First-principles data

monoclinic TaSe3(001)/ferroelectric orthorhombic HfO2(110) stack by r2SCAN+rVV10 (remark: this method failed a lab check: work of separation) -> work per unit area to separate the interface into two free surfaces 0.58 J/m²